Simulation summary

Zr₄Ru₃Rh (No. 47) was studied in DFT-r2SCAN, where its DOS at E_F equals 0.51 per eV per atom.